PBEsol predicts that InO6Sr2Ta in C2/m has a unit cell volume of 267.6 Å³, a number of atoms in the cell of 20 and a volume per atom of 13.38 Å³. LDA gives F6Ge2Pb in C2/m a unit cell volume (18 atoms) of 280.7 Å³. optB88-vdW predicts that SrFePtP2 in I-4m2 has a unit cell volume (10 atoms) of 180.9 Å³. r2SCAN predicts that nickel trialuminide (NiAl3) in Pnma has a unit cell volume (16 atoms) of 229.1 Å³. MS0 gives Fe3Ge2Sn in P6/mmm a unit cell volume (Z = 1) of 91.57 Å³. PBE gives Co2Ge3Sc3 in Cmcm a unit cell volume of 530.6 Å³ and a number of formula units Z of 4. LDA gives WIr2Ni in I4/mmm a unit cell volume of 107.1 Å³ and a number of atoms in the cell of 8. r2SCAN predicts that AlB4Dy in Pbam has a unit cell volume (Z = 8) of 487.2 Å³. PET-OMAD-S (machine-learned potential) gives AlB5N6 in Cm a unit cell volume (Z = 2) of 158.2 Å³ and a volume per atom of 6.593 Å³. r²SCAN+rVV10 gives TlAlSi3P4 in Cm a unit cell volume (18 atoms) of 384.1 Å³. PBEsol gives RuCu5Al4 in P3m1 a unit cell volume (Z = 1) of 132.4 Å³. SevenNet-0+D3(BJ) (machine-learned potential) predicts that Bi2NbO8Ta in P2 has a unit cell volume of 162.2 Å³ and a number of formula units Z of 1.